DFT results

Compound	Space group	Method	Result
Sc4SrO6	Cmcm, #63	r²SCAN	bare Drude plasma energy 2.72 eV; lowest unscreened intraband plasma energy over electric-field directions 1.05 eV; lowest plasmon frequency 2.30 eV; width of the transparency window above the plasmon 2.87 eV; −ε_1/ε_2 at 633 nm 0.59; solar absorptivity of the opaque material 53 %
Ni4Zr2ScSi4	Immm, #71	r²SCAN	bare Drude plasma energy 2.36 eV; lowest unscreened intraband plasma energy over electric-field directions 1.68 eV; lowest plasmon frequency 18.06 eV; solar absorptivity of the opaque material 49 %; T_lum (film thickness 10 nm) 24 %; hyperbolic bandwidth 0.00 eV
W4TiSi10	I4/mmm, #139	r²SCAN	bare Drude plasma energy 3.10 eV; lowest unscreened intraband plasma energy over electric-field directions 1.28 eV; solar absorptivity of the opaque material 54 %; T_lum (film thickness 10 nm) 24 %; hyperbolic bandwidth 0.00 eV; mean imaginary part of the interband dielectric function from 800 to 2500 nm 16
Ru3W	P6_3/mmc, #194	r²SCAN	bare Drude plasma energy 5.67 eV; lowest unscreened intraband plasma energy over electric-field directions 4.97 eV; lowest plasmon frequency 11.16 eV; solar absorptivity of the opaque material 34 %; T_lum (film thickness 10 nm) 10 %; hyperbolic bandwidth 0.00 eV
BiTeO4	C2/c, #15	r²SCAN	bare Drude plasma energy 2.46 eV; lowest unscreened intraband plasma energy over electric-field directions 1.28 eV; lowest plasmon frequency 1.59 eV; width of the transparency window above the plasmon 1.07 eV; solar absorptivity of the opaque material 73 %; T_lum (film thickness 10 nm) 83 %
SnPt3Ba3	Cmcm, #63	r²SCAN	bare Drude plasma energy 2.88 eV; lowest unscreened intraband plasma energy over electric-field directions 1.22 eV; lowest plasmon frequency 10.26 eV; solar absorptivity of the opaque material 50 %; T_lum (film thickness 10 nm) 36 %; hyperbolic bandwidth 0.00 eV
Cr2MnNi9	P4/mmm	r²SCAN	bare Drude plasma energy 3.86 eV; lowest unscreened intraband plasma energy over electric-field directions 3.60 eV; lowest plasmon frequency 11.76 eV; solar absorptivity of the opaque material 35 %; T_lum (film thickness 10 nm) 12 %; hyperbolic bandwidth 0.00 eV
ordered Ba0.5Ca0.5Au2Sn	R-3m, #166	r²SCAN	bare Drude plasma energy 4.04 eV; lowest unscreened intraband plasma energy over electric-field directions 2.88 eV; lowest plasmon frequency 11.32 eV; −ε_1/ε_2 at 633 nm 0.84; solar absorptivity of the opaque material 32 %; T_lum (film thickness 10 nm) 32 %
Ni2BiTe2	P6_3/mmc, #194	r2SCAN+rVV10	bare Drude plasma energy 3.90 eV; lowest unscreened intraband plasma energy over electric-field directions 2.84 eV; lowest plasmon frequency 17.38 eV; −ε_1/ε_2 at 633 nm 0.22; solar absorptivity of the opaque material 39 %; T_lum (film thickness 10 nm) 27 %
InAg2Mg	P4/mmm, #123	r²SCAN	bare Drude plasma energy 7.28 eV; lowest unscreened intraband plasma energy over electric-field directions 6.56 eV; lowest plasmon frequency 9.33 eV; −ε_1/ε_2 at 633 nm 0.57; solar absorptivity of the opaque material 23 %; T_lum (film thickness 10 nm) 17 %
ZnNi3B	Pmma, #51	r²SCAN	bare Drude plasma energy 4.30 eV; lowest unscreened intraband plasma energy over electric-field directions 3.46 eV; lowest plasmon frequency 14.68 eV; −ε_1/ε_2 at 633 nm 0.20; solar absorptivity of the opaque material 39 %; T_lum (film thickness 10 nm) 25 %